Simulation summary

Task: estimate the DFT (r2SCAN) result for tetragonal Ca1 La1 P2 Pd5 (P4/mmm).
Answer: C11 174 GPa, C12 86.0 GPa, C13 98.4 GPa, C33 169 GPa, C44 61.2 GPa and C66 47.2 GPa